Computed values

* LiAgGa2Se4 in I-4: MACE-MPA-0+D3(BJ) (machine-learned potential) bulk modulus B0 45 GPa